We ran r2SCAN on Mg2AlSi2N5 [P1, No. 1] and found that its cell volume V (Z = 2) is 210.6 Å³. We ran vdW-DF2 on Ba2ZnSi [Amm2] and found that its unit cell volume is 291.9 Å³ and its number of atoms in the cell is 8. We ran r2SCAN+U on AlVO3 [P1, No. 1] and found that its volume of the conventional unit cell (40 atoms) is 411.2 Å³ and its volume per atom is 10.28 Å³. We ran WC on Lu2GaTe [R-3m, No. 166] and found that its volume of the conventional unit cell (hexagonal axes) is 297.7 Å³, its number of atoms in the cell is 12 and its volume per atom is 24.81 Å³. We ran PBEsol on CdZnTe2 [P3m1] and found that its unit cell volume is 371.9 Å³ and its number of atoms in the cell is 12. We ran PBE0 on CsAsF6 [R-3] and found that its conventional cell volume (hexagonal axes) is 445.9 Å³ and its number of atoms in the cell is 24. When Y2NiIn2Sn4 [Cmmm, No. 65] is calculated with r2SCAN, the unit cell volume is 434.2 Å³ and the number of formula units Z is 2. We ran r2SCAN+rVV10 on NaIn2Ga [Pnma, No. 62] and found that its volume of the conventional unit cell (Z = 4) is 378.1 Å³. We ran r2SCAN on PtO(OH)2 [P212121, No. 19] and found that its volume of the unit cell is 203.0 Å³ and its number of atoms in the cell is 24. We ran r2SCAN on Ta2Co5NiAl4 [I4/mmm, No. 139] and found that its unit cell volume (Z = 2) is 292.2 Å³. When 2H-tungsten telluride is calculated with rev-vdW-DF2, the volume of the unit cell is 152.8 Å³, the number of formula units Z is 2 and the volume per atom is 25.46 Å³. When TiRhCu [C2/c, No. 15] is calculated with BLYP, the cell volume is 177.5 Å³ and the number of formula units Z is 4. We ran revPBE+D3(BJ) on CuO4I [I-42m] and found that its volume of the conventional unit cell (12 atoms) is 173.3 Å³. We ran r2SCAN+D3(BJ) on Ca2ZnO3 [Immm, No. 71] and found that its unit-cell volume is 146.4 Å³ and its number of atoms in the cell is 12. When Rh2O3(III)-type indium sesquioxide is calculated with r2SCAN, the unit cell volume (Z = 8) is 501.4 Å³. We ran r2SCAN on BaCaSn2Te2O12 [P-3, No. 147] and found that its cell volume V is 263.0 Å³ and its number of formula units Z is 1. When Rb2Mg2AsP [Amm2] is calculated with r2SCAN+rVV10, the unit-cell volume is 342.5 Å³, the number of atoms in the cell is 12 and the volume per atom is 28.54 Å³. We ran PBEsol on MgSc2Au [Fm-3m, No. 225] and found that its unit cell volume is 319.5 Å³ and its number of atoms in the cell is 16. We ran MACE-MPA-0 (machine-learned potential) on Sn3SiGe2O12 [P2, No. 3] and found that its unit cell volume is 309.2 Å³, its number of formula units Z is 1 and its volume per atom is 17.18 Å³. When Ba2HfS5 [P-1] is calculated with r2SCAN, the unit cell volume is 860.8 Å³ and the number of atoms in the cell is 32. When Ge2S3 [C2/m, No. 12] is calculated with r2SCAN+rVV10, the unit cell volume is 518.4 Å³ and the number of formula units Z is 4. When LiPd2Cu9 [P-3m1] is calculated with OFR2, the unit cell volume (12 atoms) is 144.1 Å³. When TaCrC2 [R-3m] is calculated with PBEsol, the unit cell volume (hexagonal axes, 12 atoms) is 117.2 Å³. We ran LDA on B4Sb3P [P-43m] and found that its volume of the conventional unit cell is 125.9 Å³ and its number of atoms in the cell is 8. We ran PET-OMat-S (machine-learned potential) on Fe2RuB3 [R32, No. 155] and found that its unit cell volume (hexagonal axes, Z = 3) is 159.2 Å³. We ran HSE06 on Pd3RuSi8 [Pm-3m, No. 221] and found that its unit cell volume (12 atoms) is 184.3 Å³. When HfIrCuAl [F-43m, No. 216] is calculated with HISS, the unit cell volume (16 atoms) is 243.9 Å³ and the volume per atom is 15.24 Å³. We ran r2SCAN+rVV10 on Ag3GaSnO5 [P31m, No. 157] and found that its unit cell volume is 797.4 Å³, its number of atoms in the cell is 60 and its volume per atom is 13.29 Å³. We ran PBEsol on AgAl3 [I4/mmm] and found that its unit cell volume is 131.5 Å³, its number of formula units Z is 2 and its volume per atom is 16.44 Å³. When ScCu4Ga2 [R-3m, No. 166] is calculated with r2SCAN, the unit cell volume (hexagonal axes, 21 atoms) is 302.4 Å³. When Rb2CeUO6 [Fm-3m] is calculated with r2SCAN, the unit cell volume (Z = 4) is 660.0 Å³. We ran PBEsol on Ta3Ru2 [P4/mmm, No. 123] and found that its volume of the unit cell is 159.0 Å³, its number of atoms in the cell is 10 and its volume per atom is 15.90 Å³.